DFT results

antifluorite Li₂Se in Fm3̄m, no. 225 was studied in PET-OMAD-S (machine-learned potential), where its volume of the unit cell (12 atoms) equals 210.4 Å³. Ba3HfRe2O9 in P-3m1 was studied in r2SCAN, where its unit cell volume equals 204.5 Å³, its number of formula units Z equals 1 and its volume per atom equals 13.63 Å³. cubic I₃RbSn was studied in r2SCAN, where its unit-cell volume equals 238.8 Å³, its number of formula units Z equals 1 and its volume per atom equals 47.75 Å³. Within HSE12s, Ta3Nb5AlGaGe2 in P1 is found to have a conventional cell volume of 201.9 Å³, a number of atoms in the cell of 12 and a volume per atom of 16.82 Å³. Within r2SCAN+rVV10, Al₃GaTe₆ in P1, no. 1 is found to have a unit cell volume of 317.5 Å³ and a number of formula units Z of 1. Within PBE, K3V5Se10 in P1 is found to have a unit cell volume of 456.1 Å³, a number of formula units Z of 1 and a volume per atom of 25.34 Å³. Within r2SCAN, Ca₄PSn in P4/mmm, no. 123 is found to have a unit cell volume (Z = 1) of 185.1 Å³. Within r2SCAN+rVV10, In₂MgO₄ in P4₁22, no. 91 is found to have a unit-cell volume of 346.9 Å³ and a number of atoms in the cell of 28. Al₂NiZn in P2₁/m, no. 11 was studied in MACE-MPA-0 (machine-learned potential), where its unit cell volume equals 112.7 Å³ and its number of formula units Z equals 2. Ag₅F₆Li in P3̄m1, no. 164 was studied in SevenNet-0 (machine-learned potential), where its cell volume (Z = 1) equals 169.6 Å³. MoNBr3 in P-1 was studied in r2SCAN+rVV10, where its unit cell volume (Z = 4) equals 545.0 Å³. Within WC, Rb2LiCrH6 in P-3m1 is found to have a unit-cell volume of 149.2 Å³ and a number of atoms in the cell of 10. Within PBE, Cu2Mn5O12 in P-1 is found to have a unit cell volume of 203.1 Å³, a number of formula units Z of 1 and a volume per atom of 10.69 Å³. C₄WZr₄ in I4/m, no. 87 was studied in PBEsol, where its unit cell volume equals 239.9 Å³ and its number of atoms in the cell equals 18. Within PBEsol+SOC, ordered BaZn₀.₅Cd₀.₅ in Fm3̄m, no. 225 is found to have a volume of the unit cell (16 atoms) of 541.3 Å³. Within PBEsol, Zn4SSeTe2 in P-42m is found to have a conventional cell volume (8 atoms) of 193.8 Å³. Within r2SCAN, Ca₂N₂Zn in I4/mmm, no. 139 is found to have a unit-cell volume (Z = 2) of 160.7 Å³. Within r2SCAN, AlNi₂ in Cmc2₁, no. 36 is found to have a volume of the unit cell of 139.6 Å³ and a number of atoms in the cell of 12. Within r2SCAN+D3(BJ), Al₃BiGaP₃ in R3m, no. 160 is found to have a unit cell volume (hexagonal axes) of 545.0 Å³ and a number of formula units Z of 3. BaK₂O₂ in R3̄m, no. 166 was studied in r2SCAN+rVV10, where its unit cell volume (hexagonal axes, Z = 3) equals 333.6 Å³. Within r2SCAN, CCoCuY₂ in P4/mmm, no. 123 is found to have a volume of the conventional unit cell (5 atoms) of 87.20 Å³. cubic CMo was studied in LDA, where its unit cell volume equals 80.63 Å³ and its number of formula units Z equals 4. Within r2SCAN, ordered Ga₀.₇₅Al₀.₂₅As₀.₂₅Sb₀.₂₅P₀.₅ in Pmm2, no. 25 is found to have a unit cell volume of 183.1 Å³, a number of atoms in the cell of 8 and a volume per atom of 22.88 Å³. Within r2SCAN, CoPPd₅ in P4/mmm, no. 123 is found to have a conventional cell volume (7 atoms) of 102.3 Å³ and a volume per atom of 14.62 Å³.